DFT results

* YW2O6 [Pmc21]: DFT-r2SCAN volume 13 Å³/atom
* Na$_{10}$Sn$_{12}$Sr [I-43m], evaluated at temperature T = 300 K: DFT-r2SCAN cubic forces at classical thermal displacements percent of harmonic 24, four phonon percent of heat carrying phonons scattering 11, tunnelling percent of conductivity 29
* I$_{4}$InKMn [P2$_{1}$/m]: r2SCAN+U+rVV10 Curie Weiss temperature -6.8 K
* Ni$_{3}$RhSe$_{6}$ [R3]: DFT-r2SCAN electrons per atom (filled shells, Ni 3d) 8.6, band centre from the Fermi level (filled shells, Ni 3d) -2.47 eV, electrons per atom (filled shells, Rh 4d) 8.0, band centre from the Fermi level (filled shells, Rh 4d) -2.86 eV, electrons per atom (filled shells, Se 4p) 4.4, band centre from the Fermi level (filled shells, Se 4p) -3.75 eV
* C$_{17}$H$_{23}$NO$_{4}$ [P1]: r2SCAN+rVV10 elastic constant (C11) 23.6 GPa, elastic constant (C12) 12.7 GPa, elastic constant (C13) 11.0 GPa, elastic constant (C22) 27.3 GPa, elastic constant (C23) 9.4 GPa, elastic constant (C33) 22.4 GPa
* Rb2NpTaS6 [R-3m]: r2SCAN+rVV10 nearest neighbours (Ta–S) 2.42 Å, nearest neighbours (Np–S) 2.57 Å, nearest neighbours (Rb–S) 3.57 Å
* MnO$_{6}$PdPt$_{2}$ [Cmmm], temperature: 300: Boltzmann equation in r2SCAN+U (remark: without scattering by spins) mean lattice thermal conductivity in r2SCAN+U at 300 K 28.7 W/(m K), lattice thermal conductivity in its worst direction at 300 K by the Boltzmann equation in r2SCAN+U 19.67 W/(m K), ratio of the best direction's lattice thermal conductivity to the worst's at 300 K by the Boltzmann equation in r2SCAN+U 2.00
* Ge$_{2}$La$_{2}$NY$_{2}$ [I4/mmm]: DFT-r2SCAN bulk modulus 80 GPa
* Eu$_{2}$H$_{6}$Mg [P-3m1]: DFT-r2SCAN energy above hull 7 meV/atom, cohesive energy 2.78 eV/atom, density 5.44 g/cm³
* CaP$_{2}$S$_{6}$ [C2/c]: DFT-r2SCAN strongest infrared line 627 cm-1, strongest infrared line's intensity 670 km/mol, total infrared intensity 3835 km/mol, highest polar longitudinal frequency 660 cm-1
* AuMgSc [Pnma]: DFT-r2SCAN electrons per atom (filled shells, Sc 3d) 2.1, band centre from the Fermi level (filled shells, Sc 3d) -1.89 eV, electrons per atom (filled shells, Au 5d) 9.6, band centre from the Fermi level (filled shells, Au 5d) -5.17 eV
* As$_{3}$Mo$_{2}$P$_{5}$W$_{2}$ [Cm]: MS1 (remark: doubtful: it includes the strain energy of another functional's geometry) energy of formation -0.3 eV/atom
* AlGeLaZn$_{2}$ [P4/nmm]: DFT-r2SCAN unscreened plasma energy of free electrons 3.23 eV, least unscreened plasma energy over polarisations 2.74 eV, lowest plasmon 13.57 eV, sunlight absorbed by an opaque piece 42 %, daylight through a 10 nm film 19 %, width of hyperbolic range 0.00 eV
* quartz (silicon dioxide) [P3$_{2}$21], oxygen–silicon divacancy (V$_\text{O}$–V$_\text{Si}$): DFT-r2SCAN (remark: v_O–v_Si(-2) may not be converged; the host may rearrange around v_Si(-2)) binding energy (positive if they attract) (v_O(0) + v_Si(-2) → v_O–v_Si(-2)) 5.87 eV
* Al$_{6}$Ca$_{3}$Ga$_{5}$ [Pmmn]: DFT-r2SCAN volume 20 Å³/atom
* GaPd$_{6}$V [P4/mmm], (111) face: DFT-r2SCAN work function 4.6 eV